Simulation summary

Formula  Symmetry  System  Theory  Remark  Result  experimental value
amorphous Se0.84Ga0.16  -  -  r2SCAN+rVV10  a learned potential made the glass  vibrational entropy at 300 K 5.08 k_B per atom; zero-point energy 25.7 meV/atom  -
MgB2GeO6  R-3  -  PET-OMAD-S (machine-learned potential)  -  lowest optical phonon at the zone centre (negative if imaginary) 259.1 cm⁻¹; mean linear thermal expansion coefficient at 300 K 6.616 10⁻⁶/K; mean Grüneisen parameter at 300 K 1.038; heat capacity at constant pressure at 300 K 152.4 J/(mol K); entropy at 298.15 K 117.5 J/(mol K)  -
LiPF6 (lithium hexafluorophosphate)  R-3, No. 148  -  r²SCAN  -  vibrational entropy (50 K) 13.6 J/(mol K); vibrational entropy (100 K) 42.4 J/(mol K); vibrational entropy (200 K) 98.4 J/(mol K); vibrational entropy (298 K) 148.0 J/(mol K); vibrational entropy (600 K) 262.4 J/(mol K); vibrational entropy (1000 K) 357.6 J/(mol K)  -
Ca2RhCu3Ga4  P-4m2, No. 115  -  r²SCAN  -  energy above hull 21 meV/atom; cohesive energy 3.71 eV/atom; states at Fermi level 0.39 per eV per atom; unenhanced Sommerfeld coefficient 9.2 mJ/(mol K²); density 6.25 g/cm³  -
La2IrAu  P21/m, No. 11  -  r²SCAN  -  energy above hull 21 meV/atom; cohesive energy 5.48 eV/atom; states at Fermi level 0.69 per eV per atom; unenhanced Sommerfeld coefficient 6.52 mJ/(mol K²); density 10.62 g/cm³; formation energy with spin-orbit coupling -0.864 eV/atom  -
ordered BaPd3Sn0.5Si0.5  C2/m, No. 12  -  r²SCAN  -  energy above hull 29 meV/atom; cohesive energy 4.34 eV/atom; states at Fermi level 0.41 per eV per atom; unenhanced Sommerfeld coefficient 4.90 mJ/(mol K²); density 7.80 g/cm³; formation energy with spin-orbit coupling -0.673 eV/atom  -
Ti3PtN  Pm-3m  on the lattice of Cr3PtN  PBEsol+DMFT  -  electronic heat capacity coefficient γ 6.925 mJ/(mol K²)  -
Zr2NbAg  P4/mmm, No. 123  -  r²SCAN  -  energy above hull 66 meV/atom; cohesive energy 5.18 eV/atom; states at Fermi level 0.97 per eV per atom; unenhanced Sommerfeld coefficient 9.16 mJ/(mol K²); density 7.85 g/cm³  -
Ca2CoSn2  C2/m, No. 12  -  r²SCAN  -  energy above hull 129 meV/atom; cohesive energy 3.55 eV/atom; states at Fermi level 0.45 per eV per atom; unenhanced Sommerfeld coefficient 5.35 mJ/(mol K²); density 4.92 g/cm³; formation energy with spin-orbit coupling -0.472 eV/atom  -
CaCr2O4 (calcium chromite)  P21/m, No. 11  -  a learned potential, harmonic, on a structure that the potential relaxed and DFT didn't  -  ratio of the lowest phonon gap's upper edge to its lower (1 if there is no gap) by a learned potential 1.07; zero-point energy by a learned potential 73.7 meV per atom; vibrational entropy at 298 K by a learned potential 105.7 J/(mol K)  CaCr2O4 (orthorhombic): standard entropy 121 J/(mol K)
Ca3LaSn2  Pmc21, No. 26  -  r²SCAN  -  energy above hull 27 meV/atom; cohesive energy 3.52 eV/atom; states at Fermi level 0.43 per eV per atom; unenhanced Sommerfeld coefficient 6.06 mJ/(mol K²); density 4.20 g/cm³; formation energy with spin-orbit coupling -0.741 eV/atom  -
PbCuAsO4  P-1  -  r²SCAN  -  vibrational entropy (50 K) 27.3 J/(mol K); vibrational entropy (100 K) 67.2 J/(mol K); vibrational entropy (200 K) 133.0 J/(mol K); vibrational entropy (298 K) 182.7 J/(mol K); vibrational entropy (600 K) 287.0 J/(mol K); vibrational entropy (1000 K) 371.7 J/(mol K)  -
NbPt2  Immm  -  PBEsol+DMFT  -  electronic heat capacity coefficient γ 3.984 mJ/(mol K²)  -
Hf2Ta2C3  R-3m, No. 166  double counting: fixed, bands: pbesol, kelvin: 600  PBEsol+DMFT at 600 K with a fixed double counting  -  magnetic ions' share of the states at the poorer edge of the gap by DMFT, taken as 0 if there is no gap or a wide band sets it 0.00 %; electronic heat capacity coefficient by DMFT 3.92 mJ/(mol K²)  -
Na5AgGe2S7  C2/c, No. 15  -  r²SCAN  -  isochoric heat capacity (50 K) 117 J/(mol K); isochoric heat capacity (100 K) 228 J/(mol K); isochoric heat capacity (200 K) 316 J/(mol K); isochoric heat capacity (298 K) 345 J/(mol K); isochoric heat capacity (600 K) 366 J/(mol K); isochoric heat capacity (1000 K) 372 J/(mol K)  -
ordered Sr0.5Ca0.5Sn  Pmc21, No. 26  -  r²SCAN  -  energy above hull 31 meV/atom; cohesive energy 3.34 eV/atom; states at Fermi level 0.38 per eV per atom; unenhanced Sommerfeld coefficient 1.78 mJ/(mol K²); density 4.63 g/cm³; formation energy with spin-orbit coupling -0.743 eV/atom  -